First-principles data

## OsGa3 (space group P42/mnm)
mBJ results
calculated excess of the least direct gap over the band gap in mBJ: 0.29 eV